DFT results

1. ScAsS3 (Pnma), at 600 K: r2SCAN+rVV10 phonon frequency below which 50% of the heat is carried 64 cm^-1, phonon frequency below which 90% of the heat is carried 157 cm^-1
2. PtGaSi (F-43m): PET-MAD-S 1.6 (machine-learned potential) E_f -0.54 eV atom⁻¹
3. Ba2Al4Si3As (P-4m2): PBEsol min. optical phonon freq. at Γ (imag. as negative) 57.07 cm^-1, ab-plane electron-phonon resistivity at 300 K 17.73 uOhm cm, 300 K lattice-scattering resistivity along c 184.8 uOhm cm, total EPC strength λ 0.557, electron mean free path (EMFP) at 300 K 7.522 nm
4. Mg7Ga2 (P-31m): r²SCAN ε_2 at 0.5 eV excluding the intraband (Drude) term 162, ε_2 at 0.75 eV excluding the intraband (Drude) term 114, ε_2 at 1 eV excluding the intraband (Drude) term 67, ε_2 at 1.25 eV excluding the intraband (Drude) term 42, ε_2 at 1.5 eV excluding the intraband (Drude) term 31, ε_2 at 2 eV excluding the intraband (Drude) term 16
5. Y2ScInC (P4/mmm): r²SCAN real part of the dielectric function at 633 nm 13, absorptive part ε_2 of the complex permittivity for 633 nm light 19
6. CaMnSbO6 (P-31c), at 600 K: r2SCAN+U size of cubic forces relative to harmonic forces in per cent for classical thermal motion 27, percent of heat-carrying phonon scattering due to four-phonon processes 8, percentage of κ_lat carried by phonon coherences 13
7. Mn2Ni2IrPtAl2 (P-4m2): r²SCAN theoretical bandgap 0.00 eV
8. rubidium gadolinium bis(molybdate) (P-3m1): r²SCAN occupation n_4p per Rb atom 6.0, centre of gravity of the occupied Rb 4p states with respect to the top of the valence band -7.93 eV, occupation n_5d per Gd atom 1.1, centre of gravity of the occupied Gd 5d states with respect to the top of the valence band -2.33 eV, occupation n_4f per Gd atom 7.1, centre of gravity of the occupied Gd 4f states with respect to the top of the valence band -1.60 eV
9. AcFe2PaO8 (I-4m2): r2SCAN+U magnetization M 0.00 μ_B/atom
10. ordered Mg0.5Cd0.5Te (Pmc2_1), H interstitial (H_i), in the growth that favours it most: r2SCAN+rVV10 with HSE06 band edges formation energy (E_F = E_g/2) 2.07 eV
11. GaCrSnO6 (P4_2nm): r2SCAN+U gallium electric field gradient (V_zz) 2.57 ×10²¹ V/m², EFG asymmetry (Ga) 0.41, abs(C_Q) for Ga 10.6 MHz, highest ν_NQR(Ga) 5.46 MHz, chromium electric field gradient (V_zz) 7.43 ×10²¹ V/m², EFG asymmetry (Cr) 0.17
12. Li2SrYF8 (I-4): r²SCAN strontium electric field gradient (V_zz) -5.02 ×10²¹ V/m², EFG asymmetry (Sr) 0.00, abs(C_Q) for Sr 37.1 MHz, highest ν_NQR(Sr) 6.18 MHz, yttrium electric field gradient (V_zz) -3.54 ×10²¹ V/m², EFG asymmetry (Y) 0.00
13. ErRhSi (Pnma): r²SCAN ε_2 at 3 eV excluding the intraband (Drude) term 12, ε_2 at 5 eV excluding the intraband (Drude) term 7.7
14. BaCu3F9 (Amm2): r²SCAN barium electric field gradient (V_zz) 3.45 ×10²¹ V/m², EFG asymmetry (Ba) 0.77, abs(C_Q) for Ba 19.7 MHz, highest ν_NQR(Ba) 10.8 MHz
15. Sr2ZnS3 (Pnma), neutral vacant S site (Va_S): r²SCAN net moment change per monovacancy (ΔM_vac) 0.00 Bohr magnetons
16. hexagonal Ti3Sn: HSEsol D(E) averaged from about 0.4 eV below to about 0.4 eV above E_F 0.793 states/eV per atom
17. Fe3W4N8 (C2/m): r²SCAN abs(m_spin) on Fe (SOC) 3.42 Bohr magnetons, net μ_spin (SOC) 3.79 μB per formula unit
18. Sr3LaRuZnO8 (Amm2), -1.6% biaxial strain in the (100) plane: HSE06 maximum site-projected spin moment 2.109 Bohr magnetons
19. CaUPt2Ge2 (Imm2), (011) surface: r²SCAN specific surface energy 1.06 J m⁻²
20. Nb2RhGa (Pmmm): r²SCAN worst-axis resistivity scaling figure of merit ρ_0 × λ 12.9 ×10⁻¹⁶ Ω m²
21. Tl3TiF6 (Immm): r2SCAN+U occupation n_2p per F atom 5.6, centre of gravity of the occupied F 2p states with respect to the top of the valence band -5.71 eV
22. Sc2ZnPd (Fm-3m): PBEsol min. optical phonon freq. at Γ (imag. as negative) 77.03 cm^-1, total EPC strength λ 0.418, electron mean free path (EMFP) at 300 K 4.760 nm
23. ordered Cd0.75Zn0.25Te (Amm2), +3% uniaxial strain along [100]: PBEsol theoretical E_g (direct) 0.624 eV
24. Y3Ru2In (P4/mmm), +1% biaxial strain in the (110) plane: r²SCAN V/N 22.2 Å³/atom